Task: estimate the r2SCAN result for tetragonal MgNiBi (space group P4/nmm).
Answer: resistivity times mean free path along worst axis 21.5 ×10⁻¹⁶ Ω m²

Task: estimate the r2SCAN result for the (001) surface of monoclinic Na2NbO2(AsO4) (space group C2/c) (top layer a half layer of O, then O, NaOAs, Nb, 2 O, O, 2 Na, O, 2 O, Nb, NaOAs, O, 2 O and O, from the bulk band edges).
Answer: surface electron affinity 4.01 eV